Computed values

Hg<sub>3</sub>IrF<sub>6</sub> [P-31m] | optB86b-vdW (remark: the magnetic order is undecided) | maximum on-site magnetic moment: 0.73 μ_B | J<sub>s</sub>: 0.12 T | unsigned degree of spin polarisation at E<sub>F</sub>: 90 % | energy of the lowest non-ferromagnetic order relative to the ferromagnetic state: 6 meV per magnetic atom
Rb<sub>3</sub>Mn<sub>2</sub>F<sub>9</sub> [Cm] | r²SCAN+U+rVV10 (remark: the magnetic order is undecided) | maximum on-site magnetic moment: 3.21 μ_B | J<sub>s</sub>: 0.41 T | energy of the lowest non-ferromagnetic order relative to the ferromagnetic state: 0.0 meV per magnetic atom
Li<sub>4</sub>TiV<sub>3</sub>O<sub>8</sub> [C2/m] | r²SCAN+U | maximum on-site magnetic moment: 1.84 μ_B | J<sub>s</sub>: 0.00 T | energy of the lowest non-ferromagnetic order relative to the ferromagnetic state: -46 meV per magnetic atom
Cs<sub>2</sub>KFeF<sub>6</sub> [P4/mmm] | r²SCAN+U | maximum on-site magnetic moment: 4.02 μ_B | J<sub>s</sub>: 0.00 T | energy of the lowest non-ferromagnetic order relative to the ferromagnetic state: -21 meV per magnetic atom
Y<sub>3</sub>NiGa [C2/m] | r2SCAN meta-GGA | maximum on-site magnetic moment: 0.16 μ_B | J<sub>s</sub>: 0.09 T | unsigned degree of spin polarisation at E<sub>F</sub>: 24 % | energy of the lowest non-ferromagnetic order relative to the ferromagnetic state: 28 meV per magnetic atom
RbFeBeAs<sub>2</sub> [P4<sub>2</sub>/mmc] | r²SCAN+rVV10 | maximum on-site magnetic moment: 3.10 μ_B | J<sub>s</sub>: 0.00 T | energy of the lowest non-ferromagnetic order relative to the ferromagnetic state: -409 meV per magnetic atom
Cu<sub>2</sub>MnP<sub>2</sub>O<sub>7</sub> [C2/c] | r²SCAN+U | maximum on-site magnetic moment: 4.29 μ_B | J<sub>s</sub>: 0.00 T | energy of the lowest non-ferromagnetic order relative to the ferromagnetic state: -1 meV per magnetic atom
CuFe5O8 [F-43m] | r²SCAN+U | maximum on-site magnetic moment: 3.92 μ_B | J<sub>s</sub>: 1.17 T | energy of the lowest non-ferromagnetic order relative to the ferromagnetic state: -100 meV per magnetic atom; vs experimental value: Cu0.5Fe2.5O4 (alloy, spinel, Fd-3m): saturation moment per atom = 0.723 μB (polycrystal, quenched from 1150 °C)
FeSbO4 [Pnc2] | r²SCAN+rVV10 | maximum on-site magnetic moment: 3.84 μ_B | J<sub>s</sub>: 0.00 T | energy of the lowest non-ferromagnetic order relative to the ferromagnetic state: -125 meV per magnetic atom
copper hydroxide fluoride [P2<sub>1</sub>/c] | r2SCAN meta-GGA | maximum on-site magnetic moment: 0.71 μ_B | J<sub>s</sub>: 0.00 T | energy of the lowest non-ferromagnetic order relative to the ferromagnetic state: -3 meV per magnetic atom
chromium sulfide chloride [F-43m] | r²SCAN+rVV10 | maximum on-site magnetic moment: 2.79 μ_B | J<sub>s</sub>: 0.00 T | energy of the lowest non-ferromagnetic order relative to the ferromagnetic state: -4 meV per magnetic atom
lithium gadolinium tungstate [P2/c] | r²SCAN+U | maximum on-site magnetic moment: 6.86 μ_B | J<sub>s</sub>: 0.00 T | energy of the lowest non-ferromagnetic order relative to the ferromagnetic state: -1 meV per magnetic atom